DFT results

C15 TaV2
functional: vdW-DF2
c33: 229 GPa
c44: 27.1 GPa
c66: 27.1 GPa

SrMnSbO6 (#149)
functional: r2SCAN+U
Pugh's ductility index (B/G): 3.17
speed of sound (longitudinal): 5.46 km/s
transverse sound velocity: 2.57 km/s
v_m: 2.90 km/s
characteristic Debye temperature Θ: 361 K
κ_min: 1.0 W/m-K

ZrTiBi (Cmcm)
functional: r2SCAN
formation energy: -0.26 eV atom⁻¹

copper indium diselenide (110) with a Bi2OS2(001) overlayer
functional: r2SCAN+rVV10 with HSE06 band edges
valence band offset of Bi2OS2 with respect to CuInSe2: -0.515 eV
conduction band offset of Bi2OS2 with respect to CuInSe2: -0.317 eV

Cu8GaGe2 (#71)
functional: r2SCAN
imaginary part of the interband dielectric function at 0.5 eV: 90
imaginary part of the interband dielectric function at 0.75 eV: 64
imaginary part of the interband dielectric function at 1 eV: 46
imaginary part of the interband dielectric function at 1.25 eV: 26
imaginary part of the interband dielectric function at 1.5 eV: 14
imaginary part of the interband dielectric function at 2 eV: 7.5

K3Sc3SnS8 (#166), at 300 K
functional: r2SCAN
lattice thermal conductivity κ_L in the a direction: 3.2 W/m-K
lattice thermal conductivity along [010]: 3.2 W/m-K
κ_L along c: 1.7 W/m-K

Ba4AlSi3 (#38)
functional: r2SCAN
bulk elastic modulus: 30 GPa

Al6TeO12 (#148)
functional: HSEsol
bulk elastic modulus: 246 GPa

Li2MnCl6 (#14)
functional: HSE06
theoretical E_g^dir: 2.16 eV

C8H10MnN4O6 (P21/c)
functional: r2SCAN+rVV10 shifted to the HSE06 gap
direct optical absorption onset E_onset at 1 μm⁻¹: 4.19 eV
theoretical absorption onset relative to the band gap: 0.20 eV
direct optical absorption onset E_onset at 10 μm⁻¹: 6.17 eV
linear absorption coefficient (direct transitions, 589 nm): 0.00 per μm
theoretical maximum power conversion efficiency of a 0.5 μm thick solar cell from direct absorption: 0.0 %

CoNb3(PO4)6 (P1)
functional: r2SCAN+U
second-order elastic constant C24: -7.4 GPa
second-order elastic constant C25: -6.6 GPa
second-order elastic constant C26: 0.4 GPa
second-order elastic constant C34: -1.9 GPa
second-order elastic constant C35: -0.5 GPa
second-order elastic constant C36: -0.7 GPa

(110) thortveitite-type manganese(II) diarsenate surface, 15.7 Å film
functional: r2SCAN
remark: not the ground state
E_vac − E_CBM: 4.19 eV